Compound	Symmetry	Functional	Formation energy from the elements [eV atom⁻¹]
LaTl5Te4	C2/m, no. 12	r²SCAN	-0.73
BiInTe3	R3m, no. 160	r2SCAN+D3(BJ)	-0.32